With r2SCAN meta-GGA, we obtain for a-Al$_2$O$_3$-SiO$_2$-CaO (molar ratio 29.9:37.7:32.5) (remark: a learned potential made the glass) a static dielectric constant of 8.24.

With r2SCAN meta-GGA, we obtain for amorphous Si50N29C11H10 at 2.714 g/cm³ (remark: a learned potential made the glass) a static dielectric constant of 11.280.

Calculations on a-In$_2$O$_3$-Ga$_2$O$_3$-ZnO-SnO$_2$ (molar ratio 62.4:8.5:15.4:13.7) with r2SCAN meta-GGA (remark: a learned potential made the glass) yield a static dielectric constant of 16.691.

Calculations on a-Nb$_2$O$_5$-TiO$_2$-SiO$_2$ (molar ratio 30.7:49.7:19.6) with r2SCAN meta-GGA (remark: a learned potential made the glass) yield a static dielectric constant of 18.544.

Calculations on a-Al$_2$O$_3$-TiO$_2$ (molar ratio 62.6:37.4) with r2SCAN meta-GGA (remark: a learned potential made the glass) yield a static dielectric constant of 12.196.

Calculations on a-SnO$_2$-ZnO-In$_2$O$_3$ (27.5 mol% ZnO and 9.9 mol% In$_2$O$_3$, balance SnO$_2$) with r2SCAN meta-GGA (remark: a learned potential made the glass) yield a static dielectric constant of 14.574.

Calculations on a-Te$_{45}$Ge$_{39}$Sb$_{16}$ with r2SCAN meta-GGA (remark: a learned potential made the glass) yield a static dielectric constant of 32.417.

With r2SCAN meta-GGA, we obtain for a-Al$_2$O$_3$-MgO (molar ratio 55:45) (remark: a learned potential made the glass) a static dielectric constant of 8.802.

Calculations on a-Ta$_2$O$_5$-TiO$_2$ (molar ratio 33.3:66.7) with r2SCAN meta-GGA (remark: a learned potential made the glass) yield a static dielectric constant of 24.884.

With r2SCAN meta-GGA, we obtain for amorphous Si38Al37P25 oxide (remark: a learned potential made the glass) a static dielectric constant of 4.509.

With r2SCAN meta-GGA, we obtain for a-HfO$_2$-BaO-La$_2$O$_3$ (molar ratio 56.7:40.2:3.1) (remark: a learned potential made the glass) a static dielectric constant of 15.485.

Calculations on amorphous B46Na20Si20Ge14 oxide with r2SCAN meta-GGA (remark: a learned potential made the glass) yield a static dielectric constant of 5.217.

Calculations on a-In$_2$O$_3$-Ga$_2$O$_3$-WO$_3$ (molar ratio 45.6:29.8:24.6) with r2SCAN meta-GGA (remark: a learned potential made the glass) yield a static dielectric constant of 13.458.

With r2SCAN meta-GGA, we obtain for a-Ta$_2$O$_5$-ZrO$_2$-HfO$_2$ (molar ratio 29.9:39:31.2) (remark: a learned potential made the glass) a static dielectric constant of 19.284.

With r2SCAN meta-GGA, we obtain for a-Si$_{0.53}$Al$_{0.24}$B$_{0.18}$Zr$_{0.05}$O$_{1.26}$N$_{0.35}$ (remark: a learned potential made the glass) a static dielectric constant of 6.098.

Calculations on a-SiO$_2$-SrO-Al$_2$O$_3$ (molar ratio 55.7:41.2:3.1) with r2SCAN meta-GGA (remark: a learned potential made the glass) yield a static dielectric constant of 8.603.

Calculations on a-SiO$_2$-Al$_2$O$_3$-GeO$_2$ (molar ratio 55.1:19.8:25.1) with r2SCAN meta-GGA (remark: a learned potential made the glass) yield a static dielectric constant of 5.729.

With r2SCAN meta-GGA, we obtain for a-SiO$_2$-MgO-Al$_2$O$_3$ (molar ratio 43.4:42.3:14.3) (remark: a learned potential made the glass) a static dielectric constant of 6.86.

Calculations on amorphous Si62Al31Ge7 oxide with r2SCAN meta-GGA (remark: a learned potential made the glass) yield a static dielectric constant of 5.003.

With r2SCAN meta-GGA, we obtain for amorphous Si55B45 oxynitride with 37% N (remark: a learned potential made the glass) a static dielectric constant of 4.983.

Calculations on a-Se$_{53}$Sb$_{47}$ with r2SCAN meta-GGA (remark: a learned potential made the glass) yield a static dielectric constant of 27.141.

Calculations on amorphous Ti51Nb35Ta14 oxide with r2SCAN meta-GGA (remark: a learned potential made the glass) yield a static dielectric constant of 25.072.

With r2SCAN meta-GGA, we obtain for a-Si$_{0.76}$Al$_{0.17}$Zr$_{0.07}$O$_{0.38}$N$_{1.02}$ (remark: a learned potential made the glass) a static dielectric constant of 9.154.

Calculations on a-Se$_{44}$Ge$_{24}$Sb$_{19}$S$_{13}$ with r2SCAN meta-GGA (remark: a learned potential made the glass) yield a static dielectric constant of 15.399.